[r2SCAN, intrinsic part, bands filled at 300 K] Ca2BiO4 [Pbam]: spin Hall conductivity in r2SCAN with the spin along its own flow = 2 ħ/e S/cm, spin Hall conductivity in r2SCAN = 7 ħ/e S/cm